* tetragonal Au1 H4 N1 S4 W1 in I4̄, on the lattice of AgH4WNS4: r2SCAN+D3(BJ) lowest optical phonon at the zone centre (negative if imaginary) -176.9 cm⁻¹
* rhombohedral Ba₂OsBiO₆ (barium osmium bismuth oxide) in R3̄, +1.5% uniaxial strain along [1-100]: PBEsol (remark: not the ground state) lowest optical phonon at the zone centre (negative if imaginary) 67.55 cm⁻¹
* cubic Lu₄C₃ (lutetium carbide) in I4̄3d: r2SCAN lowest optical phonon at the zone centre (negative if imaginary) 69.38 cm⁻¹
* cubic YNbAl₄ intermetallic in F4̄3m: MACE-MPA-0 (machine-learned potential) lowest optical phonon at the zone centre (negative if imaginary) 114.6 cm⁻¹
* tetragonal As1 Mg4 P2 Rb1 in P4/mmm, +3.6% uniaxial strain along [100]: r2SCAN lowest optical phonon at the zone centre (negative if imaginary) 23.77 cm⁻¹
* Se in C2/m, at 2 GPa: PET-OMat-S+D3(BJ) (machine-learned potential) lowest optical phonon at the zone centre (negative if imaginary) 31.23 cm⁻¹
* dhcp Pd, +1.6% uniaxial strain along [11-20], other dimensions held: r2SCAN lowest optical phonon at the zone centre (negative if imaginary) 44.47 cm⁻¹
* Sr2PtAu3 in R-3m: MACE-MPA-0 (machine-learned potential) lowest optical phonon at the zone centre (negative if imaginary) 48.24 cm⁻¹